Within PBEsol, Sc₄RuCo (I422) is found to have a lowest zone-centre optic mode frequency (negative when imaginary) of 76.84 1/cm.

MnPd₃Al₂ (P4/mmm) was studied in r²SCAN, where its maximum ρλ over the transport axes equals 33.5 ×10⁻¹⁶ Ω m².